Simulation summary

PBEsol+DMFT at 600 K with a fixed double counting, paramagnetic run on tetragonal CoCrLuSi2 (space group P4/nmm), double counting: fixed, bands: pbesol, kelvin: 600 finished: paramagnetic DMFT band gap = 0.0 eV, effective mass enhancement from dynamical mean-field theory = 2.66, Sommerfeld parameter γ per f.u. in dynamical mean-field theory (DMFT) = 31.1 mJ/(mol K²), long-lived local magnetic moment (DMFT) = 1.53 Bohr magnetons, DMFT local moment μ_loc (instantaneous) = 2.52 Bohr magnetons
PBEsol+DMFT at 600 K with a fixed double counting, paramagnetic run on orthorhombic Co3SiTa2 (space group Cmcm) finished: paramagnetic DMFT band gap = 0.0 eV, effective mass enhancement from dynamical mean-field theory = 1.26, Sommerfeld parameter γ per f.u. in dynamical mean-field theory (DMFT) = 18.0 mJ/(mol K²), maximum DMFT instantaneous local moment √⟨m_z²⟩ = 1.45 Bohr magnetons, largest long-lived local moment along one axis in paramagnetic DMFT = 0.21 Bohr magnetons
PBEsol+DMFT at 600 K with a fixed double counting, paramagnetic run on β1-Ni3Si finished: paramagnetic DMFT band gap = 0.0 eV, effective mass enhancement from dynamical mean-field theory = 1.49, Sommerfeld parameter γ per f.u. in dynamical mean-field theory (DMFT) = 7.2 mJ/(mol K²), maximum DMFT instantaneous local moment √⟨m_z²⟩ = 1.00 Bohr magnetons, largest long-lived local moment along one axis in paramagnetic DMFT = 0.08 Bohr magnetons [expt.: band gap 0 eV (metallic, no gap)]
r²SCAN+DMFT at 600 K with a fixed double counting, paramagnetic run on trigonal Al3Fe4Ti2 (space group P-3m1) finished: paramagnetic DMFT band gap = 0.0 eV, effective mass enhancement from dynamical mean-field theory = 1.40, Sommerfeld parameter γ per f.u. in dynamical mean-field theory (DMFT) = 9.4 mJ/(mol K²), maximum DMFT instantaneous local moment √⟨m_z²⟩ = 1.67 Bohr magnetons, largest long-lived local moment along one axis in paramagnetic DMFT = 0.20 Bohr magnetons